[r2SCAN+rVV10] monoclinic Zn₂TeSe in Cm, calculated at 300 K: frequency ω at which the normalized cumulative κ_L reaches 50% = 39 cm⁻¹, frequency ω at which the normalized cumulative κ_L reaches 90% = 88 cm⁻¹
[r2SCAN] monoclinic Cu₄Zr₂Se₃S₃ in Cm: volume per atom = 20 Å³/atom